First-principles data

DFT (r2SCAN) predicts that Ti6Ge5 (Ibam, #72) has a plasma frequency of 2.02 eV, a √⟨v_F²⟩ of 1.63 ×10⁵ m/s, a ρ0 × λ of 22.4 ×10⁻¹⁶ Ω m², a lowest Drude plasma frequency of 1.25 eV, a largest principal value of ωp of 2.76 eV and a product of resistivity and electron mean free path along the most favourable axis of 13.8 ×10⁻¹⁶ Ω m².

WC predicts that InN (F-43m) (at 5 GPa) has a calculated band gap of 0.00 eV. Experiment gives InN (zincblende, F-43m) at ambient pressure a band gap of 0.61 eV (direct).

DFT (r2SCAN) gives SrBi2O6 (P-31m) (at 600 K) a lattice contribution to the thermal conductivity of 3.0 W m-1 K-1, a lattice thermal conductivity without isotope scattering of 3.0 W m-1 K-1, a κ_lat (grain size 100 nm) of 2.3 W m-1 K-1, a phonon thermal diffusivity of 1.2 mm²/s, a CV of 2.43 MJ/(m³ K) and a Cv-weighted anharmonic phonon linewidth as % of frequency of 3.0.

DFT (r2SCAN) gives RhGdSr3O6 (R-3c, #167) a Vzz(Sr) of 4.46 ×10²¹ V/m², a Sr-site field-gradient asymmetry parameter of 0.76, a Sr quadrupolar coupling constant CQ (absolute value) of 32.9 MHz, a highest ν_NQR(Sr) of 5.22 MHz, a Vzz(Gd) of -35.8 ×10²¹ V/m² and a Gd-site field-gradient asymmetry parameter of 0.00.

DFT (r2SCAN) predicts that Ga3Ba2Ge5 (P-4m2, #115) has a Vzz(Ba) of -1.25 ×10²¹ V/m², a Ba-site field-gradient asymmetry parameter of 0.49, a Ba quadrupolar coupling constant CQ (absolute value) of 7.14 MHz and a highest ν_NQR(Ba) of 3.71 MHz.

DFT (r2SCAN) gives Ni4Nb5As4 (I4/m, #87) a resistivity–mean free path product along the worst axis of 25.8 ×10⁻¹⁶ Ω m².

r2SCAN+rVV10 predicts that NpK2Br6 (P-31m, #162) has a ΔE_hull of 50 meV/atom, a cohesive energy (E_coh) of 3.54 eV per atom, a density of 3.80 g cm⁻³ and an energy of formation including the spin-orbit interaction of -1.792 eV per atom.

DFT (r2SCAN) gives ZnMgY3 (Cmcm, #63) a cell volume per atom of 26.8 Å³/atom.

hybrid DFT (HSE06) predicts that TiSrTlBr6 (Cc, #9) has a largest unsigned sphere-projected magnetic moment among titanium sites of 0.87 μB.

r2SCAN+rVV10 predicts that P63/mmc Lu(0001) on R-3c Al2O3(0001) (remark: this method failed a lab check: work of separation) has a work of separation of 2.44 J m-2.

r2SCAN+DMFT at 600 K with a fixed double counting, paramagnetic predicts that Mo3CrRh11Pt (Amm2) (double counting: fixed, bands: r2scan, kelvin: 600) has a PM-state E_gap (DMFT) of 0.0 eV, a long-time local moment from DMFT of 1.74 μB and an equal-time local moment from DMFT of 2.71 μB.

r2SCAN+rVV10 predicts that PuAgRbS3 (P21/m, #11) has an enthalpy of formation of -1.37 eV per atom.

hybrid DFT (HSE06) gives Gd on the La site (Gd(La)) in La2O3 glass (average over sites) (remark: this method failed its lab check; a learned potential made the glass) a charge-state transition level (+/0) referenced to the VBM of 0.64 eV and a charge-state transition level (+/0) under the CBM of 4.11 eV.

hybrid DFT (HSE06) predicts that Pb3Zn2HgTe6 (C2/m) has a calculated band gap of 0.00 eV.

GFN1-xTB (tight binding) gives SbB3As4 (P-4m2, #115) a cell volume per atom of 15.7 Å³/atom.

DFT (r2SCAN) gives TaTiB4 (Immm, #71) a plasma frequency of 6.91 eV, a √⟨v_F²⟩ of 8.29 ×10⁵ m/s, a ρ0 × λ of 8.87 ×10⁻¹⁶ Ω m², a lowest Drude plasma frequency of 6.64 eV, a largest principal value of ωp of 7.05 eV and a product of resistivity and electron mean free path along the most favourable axis of 8.58 ×10⁻¹⁶ Ω m².

hybrid DFT (HSE06) predicts that N on the Se site (N(Se)) in antifluorite Na2Se (Fm-3m, #225) has a charge-state transition level (2+/+) referenced to the VBM of 0.47 eV, a charge-state transition level (2+/+) under the CBM of 2.58 eV, a charge-state transition level (+/0) referenced to the VBM of 1.09 eV, a charge-state transition level (+/0) under the CBM of 1.95 eV, a charge-state transition level (0/-) referenced to the VBM of 2.46 eV and a charge-state transition level (0/-) under the CBM of 0.59 eV.

LDA+U predicts that CuPbF4 (C2/m, #12) has a calculated band gap of 2.29 eV.

r2SCAN+rVV10 gives AuCsSe (Cmcm, #63) a pressure derivative of the highest mode frequency of 6.1 cm-1/GPa, a Grueneisen coefficient of the highest-lying vibrational mode of 0.45, a minimum Grüneisen coefficient of vibrational modes with wavenumbers of at least 50 cm-1 of -0.3 and a bulk modulus of elasticity of 17 GPa.

r2SCAN+D3(BJ)-ATM predicts that InSr (R-3m, #166) (initialized in the R-3m phase) has a mean density of states in a window of roughly ±0.2 eV centred on EF of 0.221 states/eV per atom and a mean magnitude of the group velocity on the Fermi surface of 2.956 10⁵ m/s.

DFT (r2SCAN) predicts that the Mössbauer hyperfine parameters of 193Ir in Pd3IrZr4 (Pm, #6) has an isomer shift at Ir nuclei with respect to a metallic Ir absorber of 2.37 mm/s.

r2SCAN+rVV10 gives ZnC8O4F4·4H2O (P-1, #2) a ΔE_hull of 202 meV/atom, a cohesive energy (E_coh) of 4.75 eV per atom and a density of 2.31 g cm⁻³.

DFT (r2SCAN) gives In2Li2SiS6 (Cc, #9) a hole effective mass mh* at 18° from [100] of 1.2 m_e, an effective hole mass parallel to b of 1.4 m_e and an effective mass of holes at 18° to the ab-plane normal of 2.3 m_e.

r2SCAN+rVV10 with HSE06 band edges gives Al on the Zn site (Al(Zn)) in ZnTe (at the defect's most favorable μ limit) a formation energy (EF = Eg/2) of 0.31 eV.

DFT (r2SCAN) predicts that Hg2Sr3 (P4/mbm, #127) has a cell volume per atom of 36.4 Å³/atom.

hybrid DFT (HSE06) gives a random solid solution of Cu2ZnSi0.125Ge0.875S4 (Pmn21, #31) an Ec(k ≈ (0, 0, 0.4)) − E_VBM of 2.13 eV and an Ec(k ≈ (0, 0.5, 0.34)) − E_VBM of 2.29 eV.

r2SCAN+rVV10 predicts that AsN (C2/m, #12) has a C44 of 2.9 GPa, a C55 of 3.6 GPa, a C66 of 31.2 GPa, a C15 of -0.9 GPa, a C25 of 1.4 GPa and a C35 of -0.7 GPa.

DFT (r2SCAN) predicts that Pd6YP4 (P-6m2, #187) (remark: elastically unstable) has a density of 8.30 g cm⁻³.

the RPA on the volume (on r2SCAN's orbitals) predicts that Sn5Te6 (C2/m, #12) has a V_RPA of 31.78 Å³/atom.

hybrid DFT (HSE06) gives ZnCeKTe3 (Cmcm, #63) a calculated band gap of 2.25 eV.

r2SCAN+U gives MnBaP2O7 (P21/c, #14) a density of 3.93 g cm⁻³ and an energy above the lowest-energy combination of other phases of -6 meV/atom.

hybrid DFT (HSE06) gives rhombohedral FeF3 (R-3c, #167) a net magnetic moment μ of 0.00 μB per atom.